In₄N₃As (P3m1)
functional: r2SCAN
conventional cell volume (8 atoms): 146.0 Å³

Cd₃Sn₃Se₅Te (C2/m)
functional: r2SCAN
cell volume (24 atoms): 621.0 Å³

Mg₂Au₃Ga (P3̄m1)
functional: r2SCAN
volume of the conventional unit cell (Z = 2): 206.0 Å³

Cu2TiAl (Fm-3m)
functional: r2SCAN
unit-cell volume (Z = 4): 213.6 Å³

Ag₂Te₃ (Fdd2)
functional: PBEsol
conventional cell volume (Z = 8): 1151 Å³

Ru₄Rh₂CoIrAl₈ (Cmmm)
functional: PBEsol
unit cell volume (Z = 2): 415.2 Å³

MgInGaO4 (P4122)
functional: r2SCAN
volume of the conventional unit cell (28 atoms): 315.0 Å³

Pt₂GeSi (Fm3̄m)
functional: r2SCAN
unit cell volume: 239.9 Å³
number of formula units Z: 4

KNaO (P4/nmm)
functional: r2SCAN
unit cell volume: 96.72 Å³
number of formula units Z: 2

ZrSnO₄ (Cmmm)
functional: LDA
unit-cell volume (12 atoms): 147.2 Å³
volume per atom: 12.27 Å³

Ba₂Zn₇F₁₈ (P1̄)
functional: r2SCAN
cell volume V (Z = 1): 341.0 Å³
volume per atom: 12.63 Å³

BiMgNi₂O₆ (R3)
functional: r²SCAN+rVV10
unit cell volume (hexagonal axes, 30 atoms): 315.6 Å³

Ta3NbAl4 (I4/mmm)
functional: SevenNet-l3i5 (machine-learned potential)
volume of the unit cell (16 atoms): 268.5 Å³

Cs₄Cu₄MgCoAlF₂₄ (P2/m)
functional: r²SCAN+U
unit-cell volume (35 atoms): 530.6 Å³

L21 CeCu₂In
functional: PBE
unit cell volume: 309.4 Å³
number of formula units Z: 4

Nb2V2B3 (C2/m)
functional: PBEsol
unit cell volume (Z = 2): 168.5 Å³
volume per atom: 12.03 Å³

SnGe₂O₆ (C2)
functional: TPSS
volume of the conventional unit cell (18 atoms): 283.6 Å³

NaHf₂N₃ (I4/mmm)
functional: r2SCAN
unit cell volume: 178.7 Å³
number of formula units Z: 2

BiAsTe₃ (C2/m)
functional: r²SCAN+D3(BJ)
cell volume (Z = 4): 640.2 Å³

CdSb₂PbO₆ (R3)
functional: SCAN+rVV10
volume of the conventional unit cell (hexagonal axes, Z = 3): 470.5 Å³
volume per atom: 15.68 Å³

VMoO₅ (P4/n)
functional: r2SCAN
unit-cell volume (Z = 2): 184.2 Å³

CsRbCuInCl₆ (F4̄3m)
functional: LDA
cell volume: 967.2 Å³
number of atoms in the cell: 40

Ga₅InAsSb₅ (Pmm2)
functional: PET-OMat-S (machine-learned potential)
unit cell volume (12 atoms): 359.5 Å³

V₆SnGe (Pm3̄)
functional: PBEsol
volume of the unit cell: 110.9 Å³
number of formula units Z: 1